Crystal & Functional & Result \\
\hline
monolayer PbBi$_2$Te$_4$ stacked on monolayer WS$_2$ & r2SCAN+rVV10 & interlayer binding energy 15.38 meV/Å²; vdW gap width 3.502 Å \\
monolayer PtSTe stacked on monolayer GeSe & r2SCAN+rVV10 & interlayer binding energy 20.0 meV/Å²; vdW gap width 3.43 Å; interface dipole potential step -0.0926 eV \\
monolayer GeS stacked on monolayer SnS & r2SCAN+rVV10 & interlayer binding energy 20.4 meV/Å²; vdW gap width 3.18 Å; interface dipole potential step 0.0712 eV \\
ScOBr on MoTe2 & r2SCAN+rVV10 & interlayer binding energy 11.9 meV/Å²; vdW gap width 3.73 Å; interface dipole potential step -0.0661 eV \\
monolayer MoSi$_2$N$_4$ stacked on monolayer BiI$_3$ & r2SCAN+rVV10 & interlayer binding energy 13.55 meV/Å²; vdW gap width 3.534 Å; interface dipole potential step -0.063 eV \\
YOBr on GeSe & r2SCAN+rVV10 & interlayer binding energy 13.7 meV/Å²; vdW gap width 3.46 Å; interface dipole potential step -0.138 eV \\
monolayer W$_{0.5}$Mo$_{0.5}$Se$_2$ stacked on monolayer MgAl$_2$Se$_4$ & r2SCAN+rVV10 & interlayer binding energy 14.25 meV/Å²; vdW gap width 3.509 Å; interface dipole potential step 0.097 eV \\